First-principles data

Within r2SCAN, AgBO2 in No. 12 is found to have an electron DOS effective mass of 0.84 m_e, an effective density of states in the conduction band at 300 K of 1.9e+19 cm⁻³, a ΔE to next CB of 3.72 eV, a hole effective mass m_p* of 2.3 m_e, a hole density-of-states effective mass of 3.9 m_e and a hole effective density of states (Nv) at 300 K of 2e+20 cm⁻³.

Within r2SCAN, Cs2CeF6 in P-3m1 is found to have an E(VB) − E(VB−1) of 0.00 eV.

AlB2-type NbB2 was studied in PBEsol, where its average volume per atom equals 9.1 Å^3/atom.

V32N3 in P2/m was studied in r2SCAN, where its shear modulus equals 57.0 GPa, its modulus of elasticity equals 157 GPa, its negative ratio of transverse to axial strain equals 0.37, its crystal density equals 6.30 g cm⁻³, its B equals 208 GPa and its universal anisotropic index equals 0.53. When V16N1.5 (alloy, tetragonal, P42/mnm) is measured, the density is 6 g/cm³ (X-ray density, X-ray diffraction).

Sc3CoAu2 in P4/mmm was studied in PBEsol, where its magnetization M equals 0.08 μB per atom.

Within r2SCAN+rVV10, a-HfO2-SiO2-Al2O3-Y2O3 (molar ratio 39.7:32.1:14.1:14.1) (remark: a learned potential made the glass) is found to have a Cahill–Pohl κ_min at 300 K of 0.97 W/m-K, a high-T Cahill-Watson-Pohl minimum thermal conductivity of 1.1 W/m-K, a longitudinal wave velocity of 5.05 km/s and a shear wave velocity of 2.71 km/s.

Within HSE06, Na substituting for Mg in Mg2GaSbN4 in Pmn21 (1 in 8) is found to have a calculated maximum gap around the Fermi energy of 1.558 eV, a calculated energy of the lowest unoccupied state relative to the highest occupied state of 0.514 eV, a total magnetic moment per cell of 1 Bohr magnetons and a maximum atom-resolved spin moment of 0.420 Bohr magnetons.

Within r2SCAN, AlNiDy3S7 in No. 173 (at a temperature of 600 K) is found to have a lattice thermal conductivity along the a axis of 0.84 W/m-K, a lattice contribution to the b-axis thermal conductivity of 0.84 W/m-K and a κ_ph ∥ c of 1.3 W/m-K.